First-principles data

Ca2SbF (space group No. 123) | PBEsol | cell volume V (4 atoms): 96.52 Å³
W2NiP3 (space group No. 12) | PBE | cell volume V: 339.8 Å³ | number of atoms in the cell: 24 | volume per atom: 14.16 Å³
BiGa2N3 (space group No. 156) | r²SCAN | cell volume V: 84.38 Å³ | number of atoms in the cell: 6
MgTi3V5O16 (space group No. 1) | r2SCAN+U | cell volume V (25 atoms): 274.5 Å³
VPt (space group P4/mmm) | PBEsol | cell volume V (Z = 1): 27.68 Å³
Sn3GeSe4 (space group R3m) | r²SCAN | cell volume V (hexagonal axes): 650.6 Å³ | number of formula units Z: 3 | volume per atom: 27.11 Å³
Mg14CdPb (space group No. 164) | r²SCAN | cell volume V (16 atoms): 368.6 Å³
Ti2CSi MAX phase | HSE06 | cell volume V (8 atoms): 101.3 Å³
Ga4PAsSb2 (space group No. 115) | r²SCAN | cell volume V: 200.0 Å³ | number of formula units Z: 1
Sr2Cr2O5 (space group No. 47) | PBEsol | cell volume V: 110.2 Å³ | number of atoms in the cell: 9
ordered Cd0.75Hg0.25Se (space group No. 7) | Stillinger-Weber (force field) | cell volume V (16 atoms): 444.7 Å³
Ti6In2C (space group Fm-3m) | r²SCAN | cell volume V (36 atoms): 600.3 Å³
CdLaYAl (space group F-43m) | HISS | cell volume V (16 atoms): 434.8 Å³
Cd3Mn3Se4Te2 (space group No. 156) | r2SCAN+rVV10 (remark: not the ground state) | cell volume V: 346.5 Å³ | number of formula units Z: 1
Sc3Te4 (space group No. 65) | r2SCAN+rVV10 | cell volume V: 392.8 Å³ | number of formula units Z: 2
La2Ni3PdAu3 (space group Cm) | PBEsol | cell volume V: 313.8 Å³ | number of formula units Z: 2